DFT results

Within DFT (r2SCAN), tetragonal PtS (under +2.25% shear between [110] and [001]) is found to have a lowest Γ-point phonon frequency excluding acoustic modes (imaginary reported as negative) of 107.9 cm⁻¹. beta-HfMo2O8 [C2/c] was studied in DFT (r2SCAN), where its mean force-constant self-term for Hf equals 317 N/m, its mean force-constant self-term for Mo equals 831 N/m and its mean force-constant self-term for O equals 270 N/m. RhIrPt [P4/nmm] was studied in DFT (r2SCAN), where its CIE 1976 lightness equals 91, its a* equals 0.00, its CIELAB b* equals 3 and its CIELAB chroma C* equals 3. Within DFT (r2SCAN), Gd3SbO3 [C2/m] is found to have a zz component of the Sb electric-field-gradient tensor in its principal axis system of 3.22 ×10²¹ V/m², an asymmetry parameter of the electric field gradient at Sb of 0.80, an absolute value of the nuclear quadrupole coupling constant of antimony of 42.3 MHz and a highest-frequency Sb NQR line of 11.6 MHz. BaIr2AsP [I4mm] was studied in DFT (r2SCAN), where its shear modulus equals 52.0 GPa, its Young's modulus E equals 133 GPa, its Poisson ratio equals 0.28, its mass density equals 10 g/cm3, its K equals 94.1 GPa and its AU equals 1.5. Within DD-r2SCANH, C8H16N2O8S2 [P-1] (pressure: 1.5 GPa) is found to have a computed smallest valence-to-conduction band gap at the same k-point of 6.575 eV. TiNi3 [P6_3/mmc] was studied in DFT (r2SCAN), where its unscreened Drude plasma frequency ħω_p equals 2.26 eV, its lowest principal unscreened plasma frequency equals 2.08 eV, its lowest plasmon energy equals 11.50 eV, its total solar absorptance of an opaque surface equals 37 %, its luminous transmittance of a 10 nm thick film equals 9 % and its width of the hyperbolic frequency range equals 0.00 eV. Within hybrid DFT (HSE06), cubic ZnTe (+2.25% (111) biaxial strain, out-of-plane dimension fixed) is found to have a computed bandgap energy of 1.92 eV. Experiment gives unstrained ZnTe (sphalerite, F-43m) a band gap of 2.2 eV.